ScZrMn<sub>4</sub> in No. 216; DFT-r2SCAN; Zr quadrupolar coupling constant C<sub>Q</sub> (absolute value) 11.4 MHz; highest-frequency Zr NQR line 3.43 MHz; EFG V<sub>zz</sub> (Mn) 0.90 ×10²¹ V/m²; Mn quadrupolar asymmetry parameter η<sub>Q</sub> 0.07; Mn quadrupolar coupling constant C<sub>Q</sub> (absolute value) 7.19 MHz; highest-frequency Mn NQR line 2.16 MHz
Ba<sub>5</sub>SrS<sub>6</sub> in No. 12; r2SCAN+rVV10; root-mean-square displacement of sulfur atoms along a at 298 K 0.104 Å; rms displacement of S along the b axis at 298 K 0.104 Å; root-mean-square displacement of sulfur along the c axis at 298 K 0.105 Å
Hf<sub>2</sub>MoO<sub>6</sub> in No. 2; r2SCAN+U (remark: the magnetic order is undecided); maximum local moment m<sub>max</sub> 1.15 μ_B; magnetisation μ<sub>0M</sub> 0.23 T; energy advantage of parallel spin alignment over the best alternative arrangement 0.0 meV per magnetic atom
Ag<sub>5</sub>Al<sub>4</sub> in No. 12; DFT-r2SCAN; electron occupation of the 4d subshell per silver atom 9.8; occupied Ag 4d band center relative to the Fermi level -5.77 eV; electron occupation of the 3p subshell per aluminum atom 2.5; occupied Al 3p band center relative to the Fermi level -4.16 eV
YSiO in No. 166; DFT-HSE06 (remark: doubtful); m<sub>e</sub>* 0.83 m₀
W<sub>2</sub>O<sub>2</sub>Cl<sub>5</sub>F in No. 12; r2SCAN+rVV10; nearest-neighbor distance averaged over Cl atoms 2.322 Å
HfZrCN in No. 160; r2SCAN, with independent particles; k<sub>film</sub>(365 nm) 1.21; optical constant n of the film at a wavelength of 365 nm 2.69
beta-platinum dioxide; PET-OMAD-S+D3(BJ) (machine-learned potential); lowest zone-centre optic mode frequency (negative when imaginary) 180.6 1/cm
RbNaSc2S4 in P-6m2; HSE06+BSE; E<sub>b</sub>^exc of the direct-exciton ground state 0.500 eV; first bright exciton energy E<sub>X</sub> 3.051 eV; real part of the complex refractive index at 589 nm with excitonic effects 2.678
LaY2Ni2 in C2/c; DFT-r2SCAN; electron occupation of the 3d subshell per nickel atom 8.9; occupied Ni 3d band center relative to the Fermi level -2.02 eV
yttrium monoxide in No. 194; MS-B86bl; electronic density of states near the Fermi level (within about 0.2 eV) 0.316 states/eV per atom
LaHBrCl in No. 160; DFT-HSE06; calculated bandgap 5.23 eV